First-principles data

Task: estimate the r²SCAN result for EuAlTaO5 in C2/c.
Answer: energy above the ground-state hull 11 meV/atom, E_coh 6.79 eV per atom, density ρ 6.92 g/cm^3 and energy of formation including the spin-orbit interaction -3.296 eV per atom

Q: What does r²SCAN+rVV10 give for monoclinic RaSn2O4H2 in P2_1/m, no. 11?
A: The energy above the ground-state hull is 13 meV/atom, the E_coh is 4.47 eV per atom, the density ρ is 5.80 g/cm^3 and the energy of formation including the spin-orbit interaction is -1.726 eV per atom.

Q: What does r²SCAN+U give for rhombohedral FePdF6 (iron palladium fluoride) in R-3, no. 148?
A: The energy above the ground-state hull is 45 meV/atom and the density ρ is 4.55 g/cm^3.

Q: What does r²SCAN+U give for tetragonal Cs3MoF8 (cesium molybdenum fluoride) in I-42m, no. 121?
A: The energy above the ground-state hull is 10 meV/atom and the density ρ is 4.68 g/cm^3.